Compound  Symmetry  Method  Result
SnSrO$_{2}$  P4mm, No. 99  rev-vdW-DF2  unit cell volume (Z = 1) 67.74 Å³
LuPbO$_{2}$F  Pnma, No. 62  r2SCAN+rVV10  unit cell volume (20 atoms) 324.0 Å³; volume per atom 16.20 Å³
wurtzite GaSb  P63mc  PET-MAD-S 1.6+D3(BJ) (machine-learned potential)  unit cell volume 113.7 Å³; number of formula units Z 2
Ag$_{2}$Sr$_{2}$SeTeF$_{2}$  Cm, No. 8  hybrid DFT (HSE06)  unit cell volume 1040 Å³; number of atoms in the cell 48
SnTiSr$_{2}$O$_{6}$  I4/m, No. 87  DFT (LDA)  unit cell volume 243.7 Å³; number of atoms in the cell 20; volume per atom 12.19 Å³
FeCoPtPd  Pmmm  MACE-MPA-0 (machine-learned potential)  unit cell volume 55.21 Å³; number of formula units Z 1; volume per atom 13.80 Å³
InSb  -  PET-MAD-S 1.6+D3(BJ) (machine-learned potential)  unit cell volume 275.4 Å³; number of atoms in the cell 8; volume per atom 34.42 Å³
TiZr$_{3}$Ba$_{4}$O$_{12}$  Im$\bar{3}$m, No. 229  DFT (r2SCAN)  unit cell volume 572.8 Å³; number of atoms in the cell 40; volume per atom 14.32 Å³
ZnSr$_{2}$P$_{2}$  Cmc2$_{1}$, No. 36  DFT (PBE)  unit cell volume 511.4 Å³; number of atoms in the cell 20; volume per atom 25.57 Å³
Al$_{2}$Ti$_{6}$C$_{5}$  R$\bar{3}$m, No. 166  DFT (r2SCAN)  unit cell volume (hexagonal axes) 465.3 Å³; number of formula units Z 3
GaV  Cmmm, No. 65  vdW-DF-cx  unit cell volume 55.09 Å³; number of atoms in the cell 4
Sn$_{4}$CSi$_{3}$  Pmm2, No. 25  DFT (PBE)  unit cell volume (Z = 1) 197.0 Å³